Calculated properties

## monoclinic GaBa2GeP [P2_1/m]
r2SCAN+rVV10 results
modulus of rigidity: 16.6 GPa
Young's modulus: 42.5 GPa
Poisson's ratio σ: 0.28
crystallographic density D_x: 4.65 g/cm³
B: 32.0 GPa
Ranganathan–Ostoja-Starzewski anisotropy index: 1.3

## orthorhombic Co5FeMn6 [Immm]
MACE-MPA-0 (machine-learned potential) results
B_0: 169 GPa

## rhombohedral Nb2PTe2 [R-3m]
r2SCAN+rVV10 results
theoretical band gap with SOC: 0.00 eV

## L21 InAu2Yb
DFT (r2SCAN) results
mean Bader charge on ytterbium atoms: 1.49 e
mean Bader charge on gold atoms: -0.98 e
mean Bader charge on indium atoms: 0.47 e

## CoZrBr6 [C2/c], at 300 K
r2SCAN+U+rVV10 results
lattice contribution to the thermal conductivity along a within one grain of size 100 nm: 1.2 W/(m·K)
κ_L along b in a single 100 nm grain: 1.1 W/(m·K)
κ_L ∥ c (within one 100 nm grain): 0.40 W/(m·K)

## trigonal barium zinc niobate [P-3m1], Ba_Zn center
hybrid DFT (HSE06) results
trap level E_t − E_v (0/+2): 1.50 eV
trap depth E_c − E_t (0/+2): 2.85 eV

## C11H21AlO6 [P-1]
hybrid DFT (HSE06) results
theoretical direct gap E_g^dir: 5.11 eV
theoretical band gap with SOC: 5.11 eV

## MnFe7 [Fm-3m]
DFT (PBEsol) results
remark: doubtful: a reported test of magnetic order or of stability may not show what is said of it
net spin moment: 0.19 μ_B/atom